First-principles data

GW (G0W0 from HSE06) run on SnSi₅ [I4̄m2], +1.5% uniaxial deformation along [001] finished: computed band gap = 0.94 eV
DFT-r2SCAN run on RhLaMgGe₂ [I4̄m2] finished: computed band gap = 0.00 eV
DFT-HSE06 run on MgCd2Se3 [Imm2] finished: computed band gap = 2.16 eV
GLLB-SC run on LiCuGa2Se2S2 [C2] finished: computed band gap = 2.73 eV
DFT-HSE06 run on InAuZr [F4̄3m] finished: computed band gap = 0.68 eV
DFT-HSE06 run on Rb2FeF5 [P4/mmm] finished: computed band gap = 4.88 eV
DFT-HSE06 run on CaTe2O5 [P21/c] finished: computed band gap = 4.72 eV
r2SCAN+rVV10 run on Zn₂Rb₂Se₂S [C2/m] finished: computed band gap = 2.19 eV
r2SCAN+rVV10 run on C15H15NO8 [P-1] finished: computed band gap = 2.32 eV
DFT-HSE06 run on LuCaNaH₆ [P6̄] finished: computed band gap = 4.23 eV
DFT-HSE06 run on C₅H₈NO₄Tl [P2₁] finished: computed band gap = 4.68 eV
r2SCAN+rVV10 run on PaAcNa₂Se₄ [P2/m] finished: computed band gap = 0.00 eV
DFT-r2SCAN run on Y₅Ge₄ [Cmce] finished: computed band gap = 0.00 eV
DFT-HSE06 run on TiHfY₄Ca₂P₈ [C2/m] finished: computed band gap = 0.00 eV
r2SCAN+rVV10 run on Pb₂PoI₂ [R3̄m] finished: computed band gap = 1.52 eV
DFT-HSE06 run on PdAuNi2Sn8 [I4/mmm] finished: computed band gap = 0.00 eV